DFT results

Calculations on a complex of a nitrogen atom occupying an oxygen lattice site and an yttrium atom occupying a hafnium lattice site in monoclinic HfO2 with HSE06 yield a transition level above valence band (+4/+3) of 0.71 eV and a transition level below conduction band (+4/+3) of 4.98 eV.
With HSE06, we obtain for SrThV2O8 (#119) a calculated least direct gap of 4.67 eV, a density of 5.15 g/cm³ and an energy above competing phases of -44 meV/atom.
Calculations on NiGa(BO3)2 (#2) with r2SCAN+U yield an electron mass (at 12° from [110]) of 0.91 m_e, an electron mass (at 20° from [01−1]) of 4.6 m_e and an electron mass (at 26° from the normal to the ac plane) of 18 m_e.
Calculations on Sr2Rh4PtSn3 (P-4m2) with r²SCAN yield an absorption of a small sphere in water (400 to 700 nm) of 21 μm²/μm³ and an absorption of a small sphere in water (700 to 1350 nm) of 5.8 μm²/μm³.